Simulation summary

orthorhombic LiNbN2 (No. 51) was studied in the RPA on formation and cohesion (on PBEsol's orbitals), where its random-phase-approximation (RPA) formation energy equals -0.91 eV/atom.
orthorhombic FeTa2MoO8 (No. 44) was studied in r²SCAN+U, where its magnetization M equals 0.00 μ_B/atom.
An isolated sheet of monoclinic ordered In0.75Ga0.25S (No. 8) (1-layer slab) was studied in SevenNet-l3i5+D3(BJ) (machine-learned potential), where its energy of cleavage equals 0.26 J m⁻².
Within rev-vdW-DF2, an isolated sheet of 2H-WTe2 (No. 194) (3-layer slab) is found to have an energy of cleavage of 0.38 J m⁻².